Computed values

Calculations on Zn replacing Ge or Si at the interface between Si0.5Ge0.5 and the Si(111) substrate (at a coverage of 1.95 × 10¹⁴ atoms cm⁻²) with DFT-r2SCAN (remark: the alloy is an ordered stand-in) yield a substitutional impurity energy in the bulk of the silicon, referenced to the principal interfacial site of 0.45 eV, an energy for Si-site substitution in the sixth atomic plane of Si with respect to the main interfacial site of 0.45 eV, a relative energy (Si site in the 3rd Si atomic layer vs. main interface site) of 0.42 eV, a relative energy when substituting for Si in the first Si atomic layer (main interface site = 0) of 0.30 eV, a site energy w.r.t. the main interface site (substituting for Ge, 1st Si0.5Ge0.5 atomic layer) of 0.08 eV and a site energy w.r.t. the main interface site (substituting for Si, 1st Si0.5Ge0.5 atomic layer) of 0.03 eV.

Calculations on La2Cu2Sn3 (Cmcm) with DFT-r2SCAN yield a bulk modulus B of 73 GPa.

Calculations on MnLa2Sb4 (P-4m2, No. 115) with r²SCAN+rVV10 yield a DOS at the Fermi level of 0.33 per eV per atom.

With HSE06+D3, we obtain for Bi2PoSe2 (R-3m, No. 166) (remark: without spin-orbit coupling) a calculated VBM–CBM gap of 0.67 eV.